First-principles data

When MnPd3Sb [P4/mmm] is calculated with r2SCAN meta-GGA, the net spin moment μS from a spin-orbit calculation is 4.20 μB per formula unit.
We ran r2SCAN+rVV10 on Sr3BiN(100) [Pm-3m] with a TiAl3(112) [I4/mmm] overlayer (remark: this method failed a lab check: work of separation) and found that its ideal work of separation (W_sep) is 1.50 J m⁻².
When BaCu2O2(001) [I41/amd] with a TbMg(100) [Pm-3m] overlayer is calculated with r2SCAN+rVV10 (remark: this method failed a lab check: work of separation), the ideal work of separation (W_sep) is 3.04 J m⁻².
We ran r2SCAN meta-GGA on V4CrFe [C2/m] and found that its Vzz at the Cr nucleus is 2.41 ×10²¹ V/m², its EFG asymmetry parameter η at the Cr site is 0.14, its modulus of the chromium nuclear quadrupole coupling e²Qq/h is 8.74 MHz, its highest-frequency Cr NQR line is 4.38 MHz, its Vzz at the Fe nucleus is 2.58 ×10²¹ V/m² and its EFG asymmetry parameter η at the Fe site is 0.03.
We ran HSE12s on Ba2 Pt1 Se1 [R-3m, rhombohedral] and found that its calculated band gap is 2.01 eV.
When SiH4Se [Amm2] is calculated with r2SCAN+rVV10, the NN H–H separation is 0.75 Å, the NN Si–H separation is 1.48 Å and the NN Si–Se separation is 2.28 Å.
We ran r2SCAN meta-GGA on Eu1 K1 O6 Ra1 W1 [F-43m, cubic] and found that its volume per atom is 15.2 Å³/atom.
We ran r2SCAN+SOC on Ac1 Bi1 Na2 Se4 [P2/m, monoclinic] (remark: doubtful) and found that its me* is 0.37 m_e.